Task: estimate the r2SCAN meta-GGA result for Sr4RhPd [C2/c].
Answer: root-mean-square Fermi velocity 4.03 10⁵ m/s, plasma frequency along a 2.55 eV, plasma frequency along b 1.78 eV and plasma frequency along c 3.03 eV